Nb3Co8Al (P3m1) by r2SCAN meta-GGA → worst-axis ρ0λ 17.1 ×10⁻¹⁶ Ω m², transport spin polarization -4 %
CaS2C2O6H6 (R-3) by HSE06+D3(BJ) → theoretical minimum direct band gap 6.715 eV
K4NiO4 (C2/m) by r2SCAN meta-GGA → theoretical energy gap 0.1 eV
BaCdS2 (Pnma), holes by r²SCAN + SOC → thermopower S with 1e+18 carriers/cm³ at 600 K 689 uV/K, thermopower S with 1e+19 carriers/cm³ at 600 K 491 uV/K, thermopower S with 1e+20 carriers/cm³ at 600 K 295 uV/K, thermopower S with 1e+21 carriers/cm³ at 600 K 108 uV/K
Cd2Zn3Se5 (I-4m2) by SevenNet-0 (machine-learned potential) → cell volume per atom 26 Å³ per atom
Sr2FeGe2O7 (P21212) by r²SCAN+U (remark: without LO-TO splitting) → highest optical phonon frequency at Γ 851 1/cm
La2Ir2Al3 (C2/m) by r2SCAN meta-GGA → bulk modulus B 104 GPa
HfZrNb4 (F-43m) by r2SCAN meta-GGA → saturation magnetisation μ_0M_s 0.082 T, spin polarisation P(EF) -21 %